## YSc2InN4 (No. 25)
PBEsol results
unit cell volume (8 atoms): 99.44 Å³
volume per atom: 12.43 Å³